Calculated properties

## PtAu$_2$Cu$_4$ [I4/mmm]
DFT-PBEsol results
volume of the conventional unit cell (14 atoms): 208.7 Å³

## CaFeOS [Cmc2$_1$]
DFT-PBEsol results
unit cell volume (16 atoms): 267.0 Å³

## S [P3121]
DFT-r2SCAN results
conventional cell volume (3 atoms): 80.63 Å³
volume per atom: 26.88 Å³

## wurtzite GaAs [P6$_3$mc]
PBE+D3(BJ) results
unit cell volume (4 atoms): 92.67 Å³